compound; space group; functional; remark; result
InTe2Se; P2_1/m, #11; r2SCAN+rVV10; -; "vibrational entropy (50 K) 36.4 J/(mol K); vibrational entropy (100 K) 83.6 J/(mol K); vibrational entropy (200 K) 145.2 J/(mol K); vibrational entropy (298 K) 183.6 J/(mol K); vibrational entropy (600 K) 252.4 J/(mol K); vibrational entropy (1000 K) 303.2 J/(mol K)"
Ag4AuZn4; I4/mmm; DFT-r2SCAN; -; "energy above hull 25 meV/atom; cohesive energy 2.38 eV/atom; states at Fermi level 0.24 per eV per atom; unenhanced Sommerfeld coefficient 5.13 mJ/(mol K²); density 10.42 g/cm³; formation energy with spin-orbit coupling -0.073 eV/atom"
Co–Fe–Hf glass (49 at.% Co, 40 at.% Fe and 11 at.% Hf); -; DFT-r2SCAN; a learned potential made the glass; "vibrational entropy at 300 K 3.75 k_B per atom; zero-point energy 34.5 meV/atom"
Y3Ni4Ga4; Immm, #71; DFT-r2SCAN; -; "energy above hull 57 meV/atom; cohesive energy 4.43 eV/atom; states at Fermi level 0.66 per eV per atom; unenhanced Sommerfeld coefficient 17.1 mJ/(mol K²); density 6.72 g/cm³"
Sc3Zr2TiCo6; Cmmm, #65; PBEsol+DMFT; -; electronic heat capacity coefficient γ 50.21 mJ/(mol K²)
Ni2AgZn9; P4/mmm, #123; DFT-r2SCAN; -; "energy above hull 57 meV/atom; cohesive energy 2.23 eV/atom; states at Fermi level 0.29 per eV per atom; unenhanced Sommerfeld coefficient 8.2 mJ/(mol K²); density 8.46 g/cm³"
AuBrCl; P21/c; r2SCAN+rVV10; -; "energy above hull 38 meV/atom; cohesive energy 2.45 eV/atom; states at Fermi level 0.27 per eV per atom; unenhanced Sommerfeld coefficient 1.92 mJ/(mol K²); density 6.81 g/cm³; formation energy with spin-orbit coupling -0.244 eV/atom"
YPd15Bi4; P4/mmm, #123; DFT-r2SCAN; -; "energy above hull 19 meV/atom; cohesive energy 4.09 eV/atom; states at Fermi level 0.59 per eV per atom; unenhanced Sommerfeld coefficient 28.0 mJ/(mol K²); density 12.16 g/cm³; formation energy with spin-orbit coupling -0.307 eV/atom"